Computed values

| formula | space group | case | measured | method | remark | result |
|---|---|---|---|---|---|---|
| La2Pt4CuSb3 | P-4m2 | - | - | DFT-r2SCAN | - | energy above the hull (EAH) 21 meV per atom; atomization energy per atom 5.15 eV atom⁻¹; total DOS at the Fermi energy 0.39 per eV per atom; unenhanced Sommerfeld coefficient γ 9.1 mJ/(mol K²); mass density 11.36 g cm⁻³; ΔE<sub>f</sub> with SOC -0.906 eV atom⁻¹ |
| C<sub>10</sub>H<sub>16</sub>O<sub>4</sub>S<sub>2</sub> | P-1 | - | - | r2SCAN+rVV10 | - | S<sub>vib</sub> at 50 K 42 J/(mol K); S<sub>vib</sub> at 100 K 112 J/(mol K); S<sub>vib</sub> at 200 K 227 J/(mol K); S<sub>vib</sub> at 298 K 326 J/(mol K); S<sub>vib</sub> at 600 K 589 J/(mol K); S<sub>vib</sub> at 1000 K 867 J/(mol K) |
| AsCuF<sub>7</sub> | Imma | - | - | DFT-r2SCAN | - | constant-volume heat capacity (Cv, 50 K) 44.1 J/(mol K); constant-volume heat capacity (Cv, 100 K) 84.6 J/(mol K); constant-volume heat capacity (Cv, 200 K) 144.0 J/(mol K); constant-volume heat capacity (Cv, 298 K) 176.4 J/(mol K); constant-volume heat capacity (Cv, 600 K) 209.7 J/(mol K); constant-volume heat capacity (Cv, 1000 K) 218.7 J/(mol K) |
| LiYCuIn | F-43m | - | - | DFT-r2SCAN | - | energy above the hull (EAH) 0.0 meV per atom; atomization energy per atom 3.43 eV atom⁻¹; total DOS at the Fermi energy 0.16 per eV per atom; unenhanced Sommerfeld coefficient γ 1.52 mJ/(mol K²); mass density 6.19 g cm⁻³ |
| CGeMn<sub>3</sub> | I4/mcm | - | - | PBEsol+DMFT | - | Sommerfeld coefficient 63.25 mJ/(mol K²) |
| Nb3Ru4Pt | I4/mmm | - | - | PBEsol+DMFT | - | Sommerfeld coefficient 10.528 mJ/(mol K²) |
| Hf<sub>2</sub>PtRh | Cmcm | - | - | DFT-r2SCAN | - | energy above the hull (EAH) 23 meV per atom; atomization energy per atom 7.02 eV atom⁻¹; total DOS at the Fermi energy 0.43 per eV per atom; unenhanced Sommerfeld coefficient γ 4.04 mJ/(mol K²); mass density 14.98 g cm⁻³; ΔE<sub>f</sub> with SOC -1.065 eV atom⁻¹ |
| AlAsSeZn | R3m | - | - | DFT-r2SCAN | - | constant-volume heat capacity (Cv, 50 K) 26.4 J/(mol K); constant-volume heat capacity (Cv, 100 K) 56.0 J/(mol K); constant-volume heat capacity (Cv, 200 K) 82.4 J/(mol K); constant-volume heat capacity (Cv, 298 K) 91.2 J/(mol K); constant-volume heat capacity (Cv, 600 K) 97.6 J/(mol K); constant-volume heat capacity (Cv, 1000 K) 98.8 J/(mol K) |
| Hf<sub>2</sub>Ni<sub>4</sub>Si<sub>4</sub>Zr | Immm | - | - | r2SCAN+DMFT at 600 K with a fixed double counting | - | magnetic-ion share of the DMFT DOS at the gap edge where that share is smaller (0 if gapless or if a wide band sets the gap) 0.00 %; electronic heat capacity coefficient by DMFT 4.15 mJ/(mol K²) |
| Ag<sub>3</sub>Ba<sub>3</sub>Ga | C2/m | - | - | DFT-r2SCAN | - | energy above the hull (EAH) 47 meV per atom; atomization energy per atom 2.80 eV atom⁻¹; total DOS at the Fermi energy 0.66 per eV per atom; unenhanced Sommerfeld coefficient γ 10.92 mJ/(mol K²); mass density 5.79 g cm⁻³ |
| protactinium tetrachloride (PaCl4) | I4<sub>1</sub>/amd | - | - | r2SCAN+rVV10 | - | constant-volume heat capacity (Cv, 50 K) 45.5 J/(mol K); constant-volume heat capacity (Cv, 100 K) 82.5 J/(mol K); constant-volume heat capacity (Cv, 200 K) 110.0 J/(mol K); constant-volume heat capacity (Cv, 298 K) 117.5 J/(mol K); constant-volume heat capacity (Cv, 600 K) 123.0 J/(mol K); constant-volume heat capacity (Cv, 1000 K) 124.0 J/(mol K) |
| HfCo4Sn | F-43m | - | - | DFT-r2SCAN | - | energy above the hull (EAH) 105 meV per atom; atomization energy per atom 4.91 eV atom⁻¹; total DOS at the Fermi energy 1.05 per eV per atom; unenhanced Sommerfeld coefficient γ 14.82 mJ/(mol K²); mass density 10.73 g cm⁻³; ΔE<sub>f</sub> with SOC -0.156 eV atom⁻¹ |
| C16 NiZr<sub>2</sub> | I4/mcm | - | Sommerfeld coefficient 14.55 mJ/(mol K²) (CuAl2 type) | DFT-r2SCAN | - | superconducting gap Δ 0.69 meV; relative spread of SC gap values 42 %; London magnetic penetration depth 85 nm; ξ 43 nm; electronic specific heat coefficient γ including electron-phonon enhancement 13 mJ/(K² mol of formula units); D(E<sub>F</sub>) including both spins 1.03 per eV per atom |
| Mo2Cr3Fe | R-3m | - | - | PBEsol+DMFT | - | Sommerfeld coefficient 27.402 mJ/(mol K²) |
| CaCo<sub>2</sub>In<sub>3</sub> | Cmcm | - | - | DFT-r2SCAN | - | energy above the hull (EAH) 210 meV per atom; atomization energy per atom 3.21 eV atom⁻¹; total DOS at the Fermi energy 0.39 per eV per atom; unenhanced Sommerfeld coefficient γ 5.46 mJ/(mol K²); mass density 6.90 g cm⁻³ |
| GePdRh | F-43m | - | - | DFT-r2SCAN | - | energy above the hull (EAH) 23 meV per atom; atomization energy per atom 4.96 eV atom⁻¹; total DOS at the Fermi energy 0.42 per eV per atom; unenhanced Sommerfeld coefficient γ 2.94 mJ/(mol K²); mass density 9.88 g cm⁻³ |
| In<sub>7</sub>Rh<sub>5</sub> | I4mm | - | - | DFT-r2SCAN | - | energy above the hull (EAH) 105 meV per atom; atomization energy per atom 4.05 eV atom⁻¹; total DOS at the Fermi energy 0.61 per eV per atom; unenhanced Sommerfeld coefficient γ 17.3 mJ/(mol K²); mass density 9.27 g cm⁻³ |
| InPd<sub>2</sub>Pt<sub>3</sub> | Fddd | external pressure of 2.5 GPa | - | PBEsol+DMFT | - | Sommerfeld coefficient 8.604 mJ/(mol K²) |
| non-crystalline 53.8Al<sub>2</sub>O<sub>3</sub>-46.2SrO (mol%) | - | - | - | r2SCAN+rVV10 | a learned potential made the glass | phonon contribution to the entropy at 300 K 2.09 k_B per atom; zero-point vibrational energy 79.9 meV per atom |
| InPtY<sub>4</sub> | F-43m | - | - | DFT-r2SCAN | - | energy above the hull (EAH) 1 meV per atom; atomization energy per atom 4.85 eV atom⁻¹; total DOS at the Fermi energy 0.88 per eV per atom; unenhanced Sommerfeld coefficient γ 12.42 mJ/(mol K²); mass density 6.77 g cm⁻³; ΔE<sub>f</sub> with SOC -0.759 eV atom⁻¹ |
| ordered YGa<sub>2.5</sub>Al<sub>0.5</sub> | I4/mmm | - | - | DFT-r2SCAN | - | energy above the hull (EAH) 71 meV per atom; atomization energy per atom 3.77 eV atom⁻¹; total DOS at the Fermi energy 0.43 per eV per atom; unenhanced Sommerfeld coefficient γ 4.04 mJ/(mol K²); mass density 6.01 g cm⁻³ |
| Mn<sub>2</sub>S<sub>6</sub>TiTl<sub>2</sub> | C2/m | - | - | DFT-r2SCAN | - | energy above the hull (EAH) 35 meV per atom; atomization energy per atom 3.94 eV atom⁻¹; total DOS at the Fermi energy 0.44 per eV per atom; unenhanced Sommerfeld coefficient γ 11.4 mJ/(mol K²); mass density 5.14 g cm⁻³; ΔE<sub>f</sub> with SOC -0.910 eV atom⁻¹ |
| HfTaNiSi3 | Amm2 | - | - | PBEsol+DMFT | - | Sommerfeld coefficient 8.112 mJ/(mol K²) |
| AsCoZn | P4/nmm | - | - | DFT-r2SCAN | - | energy above the hull (EAH) 33 meV per atom; atomization energy per atom 3.17 eV atom⁻¹; total DOS at the Fermi energy 0.36 per eV per atom; unenhanced Sommerfeld coefficient γ 2.55 mJ/(mol K²); mass density 7.81 g cm⁻³ |